formula & symmetry & theory & remark & result \\
\hline
PrPt & Pnma & MACE-MPA-0 (a learned potential that was trained on PBE), at its own relaxed structure and not DFT's & - & unit cell volume (8 atoms) 199.0 Å³; volume per atom 24.88 Å³ \\
Cu$_{2}$Ni$_{8}$Fe & C2/m & EAM (force field) & - & unit cell volume 244.9 Å³; number of formula units Z 2 \\
GaHfRh$_{2}$ & I4/mmm & r2SCAN & - & unit cell volume (Z = 2) 122.2 Å³; volume per atom 15.28 Å³ \\
Zr5Ge & P-62m & r²SCAN+rVV10 & - & unit cell volume (6 atoms) 128.9 Å³; volume per atom 21.49 Å³ \\
CaF2 & Pnma & r2SCAN & - & unit cell volume 147.2 Å³; number of atoms in the cell 12; volume per atom 12.27 Å³ \\
Sr$_{4}$SbAs$_{3}$H$_{4}$ & Cm & PBEsol & - & unit cell volume (24 atoms) 535.6 Å³ \\
InGa6As7 & R3 & HSE06 & - & unit cell volume (hexagonal axes) 993.7 Å³; number of atoms in the cell 42; volume per atom 23.66 Å³ \\
In$_{2}$Al$_{5}$P$_{3}$Bi$_{4}$ & R3m & SevenNet-0 (machine-learned potential) & - & unit cell volume (hexagonal axes) 1216 Å³; number of formula units Z 3 \\
In$_{3}$LiCo$_{4}$ & P4/mmm & r2SCAN & - & unit cell volume 114.6 Å³; number of atoms in the cell 8 \\
WNaCs$_{2}$Br$_{6}$ & Fm-3m & r²SCAN+U & - & unit cell volume (40 atoms) 1352 Å³; volume per atom 33.81 Å³ \\
Al$_{2}$PtCa & Cmcm & r2SCAN & - & unit cell volume (16 atoms) 319.7 Å³; volume per atom 19.98 Å³ \\
Hg$_{2}$S$_{2}$O$_{7}$ & P2 & r2SCAN & - & unit cell volume 206.2 Å³; number of formula units Z 1; volume per atom 18.75 Å³ \\
AlBAs$_{2}$ & Pmm2 & PET-OMat-S+D3(BJ) (machine-learned potential) & doubtful: it relaxed to a cell whose proportions differ from the given one's by over 8% & unit cell volume 324.0 Å³; number of formula units Z 4 \\
1T-VSe2 & P-3m1 & r²SCAN+D3(BJ) & - & unit cell volume (Z = 1) 60.92 Å³ \\
Hg$_{4}$Zr$_{6}$Sc$_{3}$B$_{16}$ & P-3m1 & r2SCAN & - & unit cell volume (29 atoms) 356.4 Å³; volume per atom 12.29 Å³ \\
PbLaS2F & P4/nmm & HSE06 & - & unit cell volume 243.1 Å³; number of formula units Z 2 \\
Zn$_{2}$OS & I-42d & r2SCAN & - & unit cell volume (Z = 4) 243.4 Å³ \\
V$_{2}$NbTi$_{2}$B$_{6}$ & Cmmm & r2SCAN & - & unit cell volume 211.2 Å³; number of formula units Z 2; volume per atom 9.600 Å³ \\
Fe$_{5}$B$_{2}$Sn & I4/mcm & r2SCAN & doubtful & unit cell volume (Z = 4) 372.2 Å³ \\
alpha-trisilicon tetranitride & P31c & PET-OMat-S (machine-learned potential) & - & unit cell volume (28 atoms) 298.7 Å³ \\
AlIrW$_{6}$ & Pm-3 & AM05 & - & unit cell volume (8 atoms) 120.5 Å³ \\
MoCoFe2 & P4/mmm & PBEsol & - & unit cell volume 45.08 Å³; number of formula units Z 1; volume per atom 11.27 Å³ \\
ordered Hf$_{0.5}$Ti$_{0.5}$O$_{2}$ & C2/m & SevenNet-0+D3(BJ) (machine-learned potential) & - & unit cell volume (24 atoms) 308.8 Å³; volume per atom 12.86 Å³ \\
orthorhombic tridymite (silicon(IV) oxide) & C222$_{1}$ & Vashishta (force field) & - & unit cell volume 344.8 Å³; number of formula units Z 8; volume per atom 14.37 Å³ \\